Calculated properties

Within mBEEF, Al2 Ba1 Sr1 in Amm2, no. 38 is found to have a unit cell volume of 292.3 Å³ and a number of formula units Z of 2.
Within r2SCAN+U, MgCr2O4 in Fd-3m is found to have a volume of the unit cell (Z = 8) of 581.3 Å³.